DFT results

crystal & symmetry & functional & CBM effective mass [mₑ] \\
\hline
C10H14N4O4S & Fdd2 & r2SCAN+rVV10 & 8.30 \\